Simulation summary

PBEsol predicts that rhombohedral CdCN2 in R-3m, rhombohedral has an average linear CTE at room temperature from full quasi-harmonic PBEsol calculations of 11.9 10⁻⁶/K and a fraction of the positive contribution to thermal expansion canceled by modes with negative Grüneisen parameters at room temperature (PBEsol) of 3 %.